Computed values

Formula, Space group, Method, Result
MgTi₅Mn₄, P4/mmm, r2SCAN meta-GGA, distance to the convex hull 28 meV per atom; cohesive energy (E_coh) 3.88 eV per atom; density of states at the Fermi energy 0.57 per eV per atom; unrenormalised electronic heat capacity coefficient 13.5 mJ/(mol K²); mass density 5.43 g/cm^3
MnNi4Zn7, P-1, r2SCAN meta-GGA, distance to the convex hull 99 meV per atom; cohesive energy (E_coh) 2.81 eV per atom; density of states at the Fermi energy 0.46 per eV per atom; unrenormalised electronic heat capacity coefficient 13.2 mJ/(mol K²); mass density 8.34 g/cm^3
ReOF3, P42/mnm, r²SCAN+rVV10, distance to the convex hull 25 meV per atom; cohesive energy (E_coh) 4.87 eV per atom; density of states at the Fermi energy 0.25 per eV per atom; unrenormalised electronic heat capacity coefficient 2.90 mJ/(mol K²); mass density 7.02 g/cm^3; DFT+SOC formation energy -2.158 eV per atom
BaPtSn3, I4mm, r2SCAN meta-GGA, distance to the convex hull 0.0 meV per atom; cohesive energy (E_coh) 4.23 eV per atom; density of states at the Fermi energy 0.34 per eV per atom; unrenormalised electronic heat capacity coefficient 4.00 mJ/(mol K²); mass density 8.42 g/cm^3; DFT+SOC formation energy -0.723 eV per atom
MgPd₂Al₂, P4/mbm, r2SCAN meta-GGA, distance to the convex hull 49 meV per atom; cohesive energy (E_coh) 4.14 eV per atom; density of states at the Fermi energy 0.23 per eV per atom; unrenormalised electronic heat capacity coefficient 2.70 mJ/(mol K²); mass density 6.20 g/cm^3
Tl₃Mn₂CrSe₆, C2/m, r2SCAN meta-GGA, distance to the convex hull 12 meV per atom; cohesive energy (E_coh) 3.30 eV per atom; density of states at the Fermi energy 0.37 per eV per atom; unrenormalised electronic heat capacity coefficient 10.4 mJ/(mol K²); mass density 7.27 g/cm^3; DFT+SOC formation energy -0.653 eV per atom
Ba3Ru2O7, I4/mmm, r2SCAN meta-GGA, distance to the convex hull 10 meV per atom; cohesive energy (E_coh) 5.41 eV per atom; density of states at the Fermi energy 0.17 per eV per atom; unrenormalised electronic heat capacity coefficient 4.8 mJ/(mol K²); mass density 6.99 g/cm^3
Pd₈AgSi₂, Immm, r2SCAN meta-GGA, distance to the convex hull 78 meV per atom; cohesive energy (E_coh) 4.47 eV per atom; density of states at the Fermi energy 0.36 per eV per atom; unrenormalised electronic heat capacity coefficient 9.2 mJ/(mol K²); mass density 10.34 g/cm^3
Ti₅Al, P-62m, r2SCAN meta-GGA, distance to the convex hull 38 meV per atom; cohesive energy (E_coh) 4.66 eV per atom; density of states at the Fermi energy 0.74 per eV per atom; unrenormalised electronic heat capacity coefficient 10.50 mJ/(mol K²); mass density 4.36 g/cm^3
Y₃Ag₅Zn₆, Immm, r2SCAN meta-GGA, distance to the convex hull 60 meV per atom; cohesive energy (E_coh) 2.82 eV per atom; density of states at the Fermi energy 0.45 per eV per atom; unrenormalised electronic heat capacity coefficient 14.7 mJ/(mol K²); mass density 7.53 g/cm^3
Mg₂Pd₃Ag₂, R-3m, r2SCAN meta-GGA, distance to the convex hull 94 meV per atom; cohesive energy (E_coh) 3.44 eV per atom; density of states at the Fermi energy 0.27 per eV per atom; unrenormalised electronic heat capacity coefficient 4.55 mJ/(mol K²); mass density 8.14 g/cm^3
SrThCu2Ge2, P-3m1, r2SCAN meta-GGA, distance to the convex hull 0.0 meV per atom; cohesive energy (E_coh) 4.52 eV per atom; density of states at the Fermi energy 0.24 per eV per atom; unrenormalised electronic heat capacity coefficient 3.36 mJ/(mol K²); mass density 7.45 g/cm^3; DFT+SOC formation energy -0.638 eV per atom
BaIn₄Sn₃, P4/mmm, r2SCAN meta-GGA, distance to the convex hull 70 meV per atom; cohesive energy (E_coh) 2.93 eV per atom; density of states at the Fermi energy 0.31 per eV per atom; unrenormalised electronic heat capacity coefficient 5.92 mJ/(mol K²); mass density 6.40 g/cm^3; DFT+SOC formation energy -0.252 eV per atom
La₃SnO₃, C2/m, r2SCAN meta-GGA, distance to the convex hull 0.0 meV per atom; cohesive energy (E_coh) 6.26 eV per atom; density of states at the Fermi energy 0.15 per eV per atom; unrenormalised electronic heat capacity coefficient 2.38 mJ/(mol K²); mass density 6.13 g/cm^3; DFT+SOC formation energy -2.897 eV per atom
Ba₃IrCl₂, C2/m, r²SCAN+rVV10, distance to the convex hull 26 meV per atom; cohesive energy (E_coh) 4.42 eV per atom; density of states at the Fermi energy 0.65 per eV per atom; unrenormalised electronic heat capacity coefficient 9.18 mJ/(mol K²); mass density 5.67 g/cm^3; DFT+SOC formation energy -1.587 eV per atom
V₈Ge₂C₃N₃, P-3m1, r2SCAN meta-GGA, distance to the convex hull 80 meV per atom; cohesive energy (E_coh) 5.92 eV per atom; density of states at the Fermi energy 0.51 per eV per atom; unrenormalised electronic heat capacity coefficient 19.2 mJ/(mol K²); mass density 6.28 g/cm^3
Sr₂MgNi₃Ge₄, P-4m2, r2SCAN meta-GGA, distance to the convex hull 75 meV per atom; cohesive energy (E_coh) 3.92 eV per atom; density of states at the Fermi energy 0.49 per eV per atom; unrenormalised electronic heat capacity coefficient 11.6 mJ/(mol K²); mass density 6.00 g/cm^3
Ba2Sr3Ag2, C2/m, r2SCAN meta-GGA, distance to the convex hull 22 meV per atom; cohesive energy (E_coh) 2.32 eV per atom; density of states at the Fermi energy 0.76 per eV per atom; unrenormalised electronic heat capacity coefficient 12.53 mJ/(mol K²); mass density 4.03 g/cm^3
VCr₅Rh₆, Immm, r2SCAN meta-GGA, distance to the convex hull 15 meV per atom; cohesive energy (E_coh) 4.76 eV per atom; density of states at the Fermi energy 0.91 per eV per atom; unrenormalised electronic heat capacity coefficient 25.8 mJ/(mol K²); mass density 9.44 g/cm^3
Th6Mn23-type Hf₆Co₂₃, -, r2SCAN meta-GGA, distance to the convex hull 0.0 meV per atom; cohesive energy (E_coh) 5.28 eV per atom; density of states at the Fermi energy 0.69 per eV per atom; unrenormalised electronic heat capacity coefficient 47.0 mJ/(mol K²); mass density 10.84 g/cm^3; DFT+SOC formation energy -0.213 eV per atom
V₂AuAl, I4/mmm, r2SCAN meta-GGA, distance to the convex hull 0.0 meV per atom; cohesive energy (E_coh) 4.46 eV per atom; density of states at the Fermi energy 0.49 per eV per atom; unrenormalised electronic heat capacity coefficient 4.60 mJ/(mol K²); mass density 9.10 g/cm^3; DFT+SOC formation energy -0.396 eV per atom
LaMnC, P-1, r2SCAN meta-GGA, distance to the convex hull 78 meV per atom; cohesive energy (E_coh) 5.08 eV per atom; density of states at the Fermi energy 0.28 per eV per atom; unrenormalised electronic heat capacity coefficient 1.98 mJ/(mol K²); mass density 6.31 g/cm^3
Gd₂YPt₂CuIn₃, Amm2, r2SCAN meta-GGA, distance to the convex hull 0.0 meV per atom; cohesive energy (E_coh) 4.76 eV per atom; density of states at the Fermi energy 0.56 per eV per atom; unrenormalised electronic heat capacity coefficient 11.97 mJ/(mol K²); mass density 10.28 g/cm^3; DFT+SOC formation energy -0.911 eV per atom
La₃YGa₄, P4/mmm, r2SCAN meta-GGA, distance to the convex hull 75 meV per atom; cohesive energy (E_coh) 4.04 eV per atom; density of states at the Fermi energy 0.42 per eV per atom; unrenormalised electronic heat capacity coefficient 7.84 mJ/(mol K²); mass density 6.32 g/cm^3
CmIn, P4/mmm, r2SCAN meta-GGA, distance to the convex hull 0.0 meV per atom; cohesive energy (E_coh) 3.61 eV per atom; density of states at the Fermi energy 0.66 per eV per atom; unrenormalised electronic heat capacity coefficient 1.88 ×10⁻⁴ k_B/K per atom; mass density 11.01 g/cm^3; net magnetic moment 0.00 μB per formula unit
Mn₆AlP₄, P-6m2, r2SCAN meta-GGA, distance to the convex hull 106 meV per atom; cohesive energy (E_coh) 3.80 eV per atom; density of states at the Fermi energy 0.45 per eV per atom; unrenormalised electronic heat capacity coefficient 11.7 mJ/(mol K²); mass density 5.75 g/cm^3
CoPd₂Te₆, P-31m, r²SCAN+rVV10, distance to the convex hull 0.0 meV per atom; cohesive energy (E_coh) 3.51 eV per atom; density of states at the Fermi energy 0.34 per eV per atom; unrenormalised electronic heat capacity coefficient 7.20 mJ/(mol K²); mass density 8.04 g/cm^3; DFT+SOC formation energy -0.295 eV per atom
Y₈CuAg₂, Cm, r2SCAN meta-GGA, distance to the convex hull 108 meV per atom; cohesive energy (E_coh) 3.93 eV per atom; density of states at the Fermi energy 0.80 per eV per atom; unrenormalised electronic heat capacity coefficient 20.7 mJ/(mol K²); mass density 5.27 g/cm^3
LaMg₂Cu, Cmcm, r2SCAN meta-GGA, distance to the convex hull 0.0 meV per atom; cohesive energy (E_coh) 2.98 eV per atom; density of states at the Fermi energy 0.53 per eV per atom; unrenormalised electronic heat capacity coefficient 4.96 mJ/(mol K²); mass density 4.45 g/cm^3
Zr₆NiZn₅, Immm, r2SCAN meta-GGA, distance to the convex hull 45 meV per atom; cohesive energy (E_coh) 4.15 eV per atom; density of states at the Fermi energy 0.30 per eV per atom; unrenormalised electronic heat capacity coefficient 8.5 mJ/(mol K²); mass density 7.14 g/cm^3
cubic perovskite BaNbO3, Pm-3m, r2SCAN meta-GGA, distance to the convex hull 0.0 meV per atom; cohesive energy (E_coh) 6.51 eV per atom; density of states at the Fermi energy 0.25 per eV per atom; unrenormalised electronic heat capacity coefficient 2.95 mJ/(mol K²); mass density 6.70 g/cm^3
Ti₄WC₅, R-3m, r2SCAN meta-GGA, distance to the convex hull 48 meV per atom; cohesive energy (E_coh) 7.27 eV per atom; density of states at the Fermi energy 0.20 per eV per atom; unrenormalised electronic heat capacity coefficient 4.6 mJ/(mol K²); mass density 7.11 g/cm^3; DFT+SOC formation energy -0.790 eV per atom